K2S2O8 (P-1), (010) surface, ending in O over K; r2SCAN; surface energy: 0.23 J/m^2
MgHg3Te4 (P-4m2); HSE06; calculated bandgap: 0.63 eV
NiAs-type BiNi (P6<sub>3</sub>/mmc, No. 194); r2SCAN; Fermi-level density of states g(E<sub>F</sub>) in the presence of SOC: 0.67 per eV per atom
NiMo<sub>3</sub>B<sub>3</sub> (Cmcm, No. 63); r²SCAN, intrinsic part, bands filled at 300 K; unconventional spin Hall conductivity (r²SCAN, spin polarisation along the spin flow): 125 ħ/e S/cm; spin Hall conductivity (r2SCAN): -178 ħ/e S/cm
cubic ZrSrO<sub>3</sub> (Pm-3m, No. 221); HSE06; calculated direct gap E<sub>g</sub>^dir: 5.27 eV; calculated fundamental gap including spin–orbit effects: 4.84 eV
PbCuF5 (P-1); r²SCAN+U; convex hull distance ΔE<sub>hull</sub>: 100 meV/atom; calculated density: 5.93 g/cm3; ΔH<sub>f</sub> (incl. SOC): -1.985 eV atom⁻¹
BaPd2Au3 (P6/mmm); r2SCAN; Re ε<sub>r</sub> at 633 nm wavelength: -4.0; Im(ε) at 633 nm: 14
C<sub>8</sub>H<sub>12</sub>N<sub>2</sub>O<sub>3</sub> (P2<sub>1</sub>, No. 4); HSE06; calculated bandgap: 6.10 eV
Magnus's green salt (PtN<sub>2</sub>H<sub>6</sub>Cl<sub>2</sub>); r²SCAN+rVV10; Cl 3p electron count per atom (filled states): 5.5; occupied Cl 3p band centre relative to the VBM: -4.27 eV
monoclinic CsEuAsS3 (P21/c), at 300 K; r²SCAN+rVV10; third- to second-order force ratio F<sub>3</sub>/F<sub>2</sub> in percent at classical thermal displacements: 23; four-phonon share of heat-carrying phonon scattering in per cent: 26; percentage contribution of tunneling to thermal conductivity: 36
HfLa<sub>3</sub> (I4/mmm, No. 139); r2SCAN; calculated fundamental gap including spin–orbit effects: 0.00 eV
SnSi<sub>4</sub> (Cmcm, No. 63); r2SCAN; cell volume per atom: 23.1 A^3/atom
AlScCO (P6<sub>3</sub>mc, No. 186), holes; HSE06 + spin-orbit coupling; 300 K Seebeck coefficient when doped to 1e+18 carriers per cubic centimeter: 569 μV/K; 300 K Seebeck coefficient when doped to 1e+19 carriers per cubic centimeter: 372 μV/K; 300 K Seebeck coefficient when doped to 1e+20 carriers per cubic centimeter: 184 μV/K; 300 K Seebeck coefficient when doped to 1e+21 carriers per cubic centimeter: 62 μV/K
IrRh<sub>4</sub>Cr<sub>3</sub> (I4/mmm, No. 139); r2SCAN; elastic stiffness constant C<sub>11</sub>: 344 GPa; elastic stiffness constant C<sub>12</sub>: 149 GPa; elastic stiffness constant C<sub>13</sub>: 151 GPa; elastic stiffness constant C<sub>33</sub>: 354 GPa; elastic stiffness constant C<sub>44</sub>: 181 GPa; elastic stiffness constant C<sub>66</sub>: 184 GPa
MoCuTe<sub>2</sub>S<sub>6</sub> (P1, No. 1); r²SCAN+rVV10; calculated density: 4.16 g/cm3; energy relative to competing phases: 48 meV/atom; cohesive energy per atom: 3.67 eV atom⁻¹; DOS at E<sub>F</sub>: 0.15 per eV per atom
AgBaNaGeS<sub>4</sub> (I-4, No. 82); PBEsol; cell volume per atom: 23.6 A^3/atom
Y2Rh3Si (R-3m); r2SCAN; product of resistivity and electron mean free path along the least favourable axis: 19.8 ×10⁻¹⁶ Ω m²
chalcopyrite ZnSiAs<sub>2</sub> (I-42d, No. 122); r²SCAN+rVV10; calculated density: 4.75 g/cm3; energy relative to competing phases: -111 meV/atom; cohesive energy per atom: 3.42 eV atom⁻¹ [experimental value: density 4.69 g/cm³ (298 K, pycnometry)]
BeMgTe<sub>2</sub> (Pmn2<sub>1</sub>, No. 31), holes; r²SCAN + spin-orbit coupling; 900 K Seebeck coefficient when doped to 1e+18 carriers per cubic centimeter: 623 μV/K; 900 K Seebeck coefficient when doped to 1e+19 carriers per cubic centimeter: 427 μV/K; 900 K Seebeck coefficient when doped to 1e+20 carriers per cubic centimeter: 242 μV/K; 900 K Seebeck coefficient when doped to 1e+21 carriers per cubic centimeter: 98 μV/K
CeSrNaBr<sub>6</sub> (P-31c, No. 163); r²SCAN+U; average Na Bader charge: 0.88 e; average Sr Bader charge: 1.63 e; average Ce Bader charge: 2.01 e; average Br Bader charge: -0.75 e
C12H10O2S2 (P21/c); r²SCAN+rVV10; electron effective mass m<sub>n</sub>* (density of states): 2.8 mₑ; N<sub>c</sub> at 300 K: 1.2e+20 cm^-3; energy separation between the two lowest conduction bands: 0.01 eV; hole mass: 49 mₑ; valence-band density-of-states effective mass: 24 mₑ; effective DOS N<sub>v</sub> (T = 300 K): 3e+21 cm^-3
In<sub>4</sub>BaSe<sub>7</sub> (Pmn2<sub>1</sub>, No. 31); r²SCAN+rVV10; convex hull distance ΔE<sub>hull</sub>: 34 meV/atom; cohesive energy per atom: 3.62 eV atom⁻¹; calculated density: 5.36 g/cm3
TaLi<sub>7</sub>O<sub>6</sub> (R3, No. 146); HSE06+BSE; electron–hole binding energy of the lowest direct excitonic state: 1.913 eV; lowest dipole-allowed exciton energy: 4.719 eV; refractive index at 589 nm including excitonic effects: 1.953
Fm-3m Al(100) on P-43m Cu3NbSe4(100); r²SCAN+rVV10; shortest nearest-neighbor distance across the interface: 2.52 Å
perovskite VYO<sub>3</sub> (Pnma, No. 62), H-for-O substitution (4-fold site), site fraction 1/24; r2SCAN; substitutional energy: 4.78 eV
CaSc2ZrO6 (R-3); MACE-MPA-0 (machine-learned potential); lowest zone-center optical phonon frequency (negative if imaginary): 148.1 1/cm
SnPt<sub>2</sub>Si<sub>2</sub> (P6<sub>3</sub>/mmc, No. 194); PBEsol + spin-orbit coupling; ħω_p,a: 6.2 eV; c-axis plasma frequency: 3.7 eV
CuInMo2O8 (C2/c), at 600 K; r2SCAN; third- to second-order force ratio F<sub>3</sub>/F<sub>2</sub> in percent at classical thermal displacements: 21; four-phonon share of heat-carrying phonon scattering in per cent: 21; percentage contribution of tunneling to thermal conductivity: 36
orthorhombic CsPbBr3 (Pnma); PBEsol+D3(BJ) (remark: doubtful: it includes the strain energy of another functional's geometry); formation enthalpy: -1.56 eV atom⁻¹
AlZnSbTe (R3m, No. 160), Te on the Sb site, at the allowed chemical potentials that minimize its formation energy; r²SCAN+rVV10 with HSE06 band edges; E<sub>form</sub> at the VBM (q = +1): -0.50 eV; E<sub>form</sub> at the VBM (q = 0): 1.53 eV; E<sub>form</sub> at the VBM (q = -1): 2.99 eV
PtSc<sub>6</sub>Ge<sub>2</sub>Se<sub>3</sub> (C2/m, No. 12); r2SCAN; calculated fundamental gap including spin–orbit effects: 0.00 eV
PaCo<sub>3</sub>O<sub>6</sub> (P-1, No. 2); r²SCAN+U; convex hull distance ΔE<sub>hull</sub>: 253 meV/atom; calculated density: 5.44 g/cm3; ΔH<sub>f</sub> (incl. SOC): -1.970 eV atom⁻¹